Computed values

r2SCAN meta-GGA gives magnesium carbodiimide (space group I-4m2, No. 119) a unit cell volume (Z = 2) of 111.4 Å³.

DFT (PBEsol) predicts that CsAgBr2 (space group P4/mmm, No. 123) has a volume of the conventional unit cell of 140.1 Å³ and a number of formula units Z of 1.

r2SCAN meta-GGA predicts that In2GaF5 (space group P4/mmm, No. 123) has a conventional cell volume of 148.4 Å³ and a number of atoms in the cell of 8.

r2SCAN meta-GGA predicts that AuHf (space group P4/nmm, No. 129) has a conventional cell volume of 76.75 Å³ and a number of atoms in the cell of 4.

r2SCAN meta-GGA predicts that SrRh2Zn2 (space group I4/mmm, No. 139) has a cell volume of 189.1 Å³, a number of atoms in the cell of 10 and a volume per atom of 18.91 Å³.

r2SCAN meta-GGA predicts that Pd12Zn3As (space group P4/mmm, No. 123) has a cell volume of 234.6 Å³ and a number of formula units Z of 1.

DFT (PBEsol) predicts that SrYGa4 (space group I-4m2, No. 119) has a conventional cell volume of 265.8 Å³ and a number of atoms in the cell of 12.

DFT (PBE) predicts that NiPt (space group P2, No. 3) has a unit cell volume (Z = 4) of 107.9 Å³.

optB88-vdW gives barium difluoride (space group P-62m, No. 189) a conventional cell volume of 161.2 Å³ and a number of atoms in the cell of 9.

r2SCAN meta-GGA gives Sr3In (space group Fm-3m, No. 225) a unit cell volume (16 atoms) of 640.2 Å³.

r2SCANh gives Y7V8MoO32 (space group C2, No. 5) a conventional cell volume (96 atoms) of 1100 Å³ and a volume per atom of 11.46 Å³.

SevenNet-l3i5+D3(BJ) (machine-learned potential) gives InGa3AlN5 (space group Cm, No. 8) a unit-cell volume of 240.6 Å³ and a number of formula units Z of 2.

r2SCAN+rVV10 predicts that Bi (space group Cmce) has a volume of the conventional unit cell of 282.9 Å³, a number of atoms in the cell of 8 and a volume per atom of 35.36 Å³.

r2SCAN+D3(BJ) predicts that Sn7ZnO8 (space group Pmm2, No. 25) has a volume of the unit cell (16 atoms) of 274.6 Å³ and a volume per atom of 17.16 Å³.

r2SCAN meta-GGA gives Co7Pt3 (space group C2/m) a cell volume V of 248.8 Å³ and a number of formula units Z of 2.

r2SCAN meta-GGA predicts that Cs3K2HgF9 (space group P-3m1, No. 164) has a unit cell volume (Z = 1) of 323.2 Å³.

r2SCAN+D3(BJ) gives InGa2TeSe2 (space group Cm) a conventional cell volume of 677.2 Å³, a number of atoms in the cell of 24 and a volume per atom of 28.22 Å³.

r2SCAN meta-GGA gives Ba2RuH4 (space group I4/mmm) a volume of the unit cell of 246.5 Å³, a number of atoms in the cell of 14 and a volume per atom of 17.61 Å³.

r2SCAN+rVV10 predicts that SrRuH8 (space group P21/m) has a conventional cell volume (20 atoms) of 177.0 Å³.

r2SCAN meta-GGA gives BaLa2ZnS5 (space group I4/mcm) a unit cell volume (Z = 4) of 877.0 Å³ and a volume per atom of 24.36 Å³.

HSE06 hybrid DFT gives CsScBr4 (space group P21/c, No. 14) a unit cell volume of 950.6 Å³ and a number of formula units Z of 4.

optB88-vdW predicts that Rb2CaMgBi2 (space group P-4m2) has a unit cell volume of 232.9 Å³ and a number of formula units Z of 1.

r2SCAN+D3(BJ) predicts that Nb2WSe6 (space group C2/m, No. 12) has a unit cell volume of 392.1 Å³, a number of atoms in the cell of 18 and a volume per atom of 21.78 Å³.

EAM (force field) gives TiCuAl3 (space group P3m1) a unit cell volume (5 atoms) of 87.90 Å³.